crystal & space group & functional & mean linear thermal expansion at 300 K in the full quasi-harmonic approximation by r2SCAN+U [10⁻⁶/K] & share of the positive part of the expansion at 300 K that modes with a negative Grüneisen parameter cancel, by r2SCAN+U [%] \\
\hline
B2MgO6Ti & R-3, rhombohedral & r2SCAN+U & 7.6 & 0.00 \\